Calculated properties

C1 Ge6 Si3 [R3m], -1% uniaxial strain along [0001]
functional: DFT-r2SCAN
strain averaged over the two transverse directions: 0.173 %

RbMgAgTe2 [I-4m2], +1% uniaxial strain along [001]
functional: DFT-r2SCAN
strain averaged over the two transverse directions: -0.194 %

Cd1 Li1 Yb1 [P-6m2], -3% uniaxial strain along [11-20]
functional: DFT-r2SCAN
strain averaged over the two transverse directions: 1.084 %

NbVRu4Zn2 [P4/mmm], +1% uniaxial strain along [110]
functional: DFT-r2SCAN
strain averaged over the two transverse directions: -0.289 %

GeSi3C3Sn [P3m1], -2% uniaxial strain along [0001]
functional: DFT-r2SCAN
strain averaged over the two transverse directions: 0.355 %

Hf4ScGaN2 [P-6m2], +2% uniaxial strain along [1-100]
functional: DFT-r2SCAN
strain averaged over the two transverse directions: -0.466 %

Cd1 Mg1 O3 Zn1 [P3m1], -0.75% uniaxial strain along [1-100]
functional: DFT-r2SCAN
strain averaged over the two transverse directions: 0.269 %

Ge3 Si2 Sn1 [I-4m2], +1% uniaxial strain along [001]
functional: DFT-r2SCAN
strain averaged over the two transverse directions: -0.267 %